DFT results

Crystal  System  Functional  Remark  Result
interfacial Ge occupying Al or Ga lattice sites in the Al0.5Ga0.5As/GaAs(001) heterostructure  2D concentration of 0.78×10¹⁴ atoms per cm²  r2SCAN  -  segregation energy (from the interior of GaAs) -0.02 eV; segregation energy (from the interior of Al0.5Ga0.5As) 0.02 eV
W in place of Ti at the interface of TiN(001) on Si(001)  1.35×10¹⁴ per cm²  r2SCAN  the contact is strongly strained; an idealized interface; this method failed its lab check  segregation energy (from the interior of TiN) -0.93 eV
interfacial O occupying the N site at the Pt(311)/GaN(10-10) contact  2D concentration of 2.02×10¹⁴ atoms per cm²  HSE06  the reference site may not be converged; a lone dopant may differ; an idealized interface; the same calculation in r2SCAN failed its lab check on Si and Ge  segregation energy (from the interior of GaN) -1.89 eV
Sb in place of Ge or Si at the interface of Si on Si0.75Ge0.25(001)  0.83×10¹⁴ per cm²  r2SCAN  the alloy is an ordered stand-in  segregation energy (from the interior of Si0.75Ge0.25) 0.00 eV; segregation energy (from the interior of Si) 0.02 eV
AlAs/GaAs(001) heterostructure with an interfacial As atom replaced by Sb  2D concentration of 1.56×10¹⁴ atoms per cm²  r2SCAN  -  segregation energy (from the interior of GaAs) 0.00 eV; segregation energy (from the interior of AlAs) -0.31 eV; partition energy (inside AlAs less inside GaAs) 0.31 eV; shift of the band offsets (AlAs less GaAs) 0.00 eV
Cl in an interstitial position at the interface of a C54-phase TiSi2(010) film with Si(001)  2D concentration of 1.35×10¹⁴ atoms per cm²  r2SCAN  another sort of site lies lower; the contact is strongly strained; a lone dopant may differ; an idealized interface; this method failed its lab check  segregation energy (from the interior of Si) -2.05 eV; segregation energy (from the interior of C54-TiSi2) -3.06 eV; partition energy (inside C54-TiSi2 less inside Si) 1.01 eV
Cl as an interstitial at the interface of MoSi2(001) on Si(110)  1.59×10¹⁴ per cm²  HSE06  another sort of site lies lower; the contact is strongly strained; a lone dopant may differ; an idealized interface; the same calculation in r2SCAN failed its lab check  segregation energy (from the interior of Si) -2.19 eV; segregation energy (from the interior of MoSi2) -6.98 eV; partition energy (inside MoSi2 less inside Si) 4.79 eV
H_i at the Al(001)/Si(001) interface  2D concentration of 0.42×10¹⁴ atoms per cm²  r2SCAN  the contact is strongly strained; an idealized interface; this method failed its lab check  segregation energy (from the interior of Si) -1.20 eV; segregation energy (from the interior of Al) -0.53 eV
Si→B substitution at the NiSi(001)/Si(001) junction interface  2D concentration of 1.12×10¹⁴ atoms per cm²  HSE06  another sort of site lies lower; the contact is strongly strained; an idealized interface; the same calculation in r2SCAN failed its lab check  segregation energy (from the interior of Si) -1.08 eV; segregation energy (from the interior of NiSi) -1.68 eV; partition energy (inside NiSi less inside Si) 0.60 eV